Q: What does r2SCAN, of the electrons alone, at long wavelengths give for Cd₂P₂Se₆ (#148)?
A: The double refraction is 0.520 and the RI is 2.638.

Q: What does DFT-HSE06 give for BaAuSb (P63/mmc)?
A: The mass density is 8.10 g/cm³.

Q: What does DFT-PBE give for Li₅AlGe₂ (#187)?
A: The total magnetic moment per atom is 0.0 Bohr magnetons per atom.

Task: estimate the DFT-r2SCAN result for CaPd₂As₂ (#139).
Answer: mean atomic volume 19 Å³/atom

Q: What does MACE-MPA-0 (machine-learned potential) give for TiMoSiC (P63mc)?
A: The lowest zone-centre optic mode frequency (negative when imaginary) is 78.90 cm^-1.

Q: What does DFT-PBE give for Hf₂Ir₅Cu (#123)?
A: The mean atomic volume is 15 Å³/atom.

Q: What does DFT-PBE give for Cs₃TlSn₄ (#63)?
A: The total magnetic moment per atom is 0.0 Bohr magnetons per atom.

Task: estimate the r2SCAN+rVV10 result for KBeB₃C₂ (#19).
Answer: mass density 2.44 g/cm³, energy relative to the most stable decomposition products 231 meV per atom and E_coh 5.56 eV/atom